First-principles data

Formula, Space group, Method, Result
Rh₂CoYB, No. 123, r²SCAN, average interband dielectric loss factor ε″ over the 800–2500 nm band 18
Ga₄Pd₄Ba₃, No. 217, r²SCAN, Ba 5d projected DOS at the Fermi level (states/eV per Ba atom) 0.57; Pd 4d projected DOS at the Fermi level (states/eV per Pd atom) 0.18; Ga 4s projected DOS at the Fermi level (states/eV per Ga atom) 0.056; Ga 4p projected DOS at the Fermi level (states/eV per Ga atom) 0.77